Simulation summary

Calculations on η-carbide-type Ti₃Cu₃O with r2SCAN yield a dielectric loss factor ε″ at 633 nm wavelength of 18.

With r2SCAN+DMFT at 600 K, we obtain for Sr₅Cu₂O₈ (I4/mmm) a magnetic-ion contribution to the states at the poorer edge of the DMFT gap (0 if there is no gap or a wide band sets it) of 0.00 %.